formula  symmetry  theory  result
triclinic Ti$_{9}$O$_{11}$ (titanium oxide)  P1  r²SCAN+U  cell volume 219.2 Å³; number of formula units Z 1
Au5PbGe  P4/mmm  hybrid DFT (HSE06)  cell volume 139.7 Å³; number of formula units Z 1
tetragonal Cl  I4/m  rev-vdW-DF2  cell volume (16 atoms) 476.2 Å³
cubic Co$_{2}$CrSi (cobalt chromium silicide)  Fm-3m  PET-OMat-S (machine-learned potential)  cell volume (Z = 4) 179.2 Å³